Computed values

- manganese distannide (#140): PBEsol current-weighted MFP at 300 K 4.4 nm, magnitude of the current spin polarization 0.0 %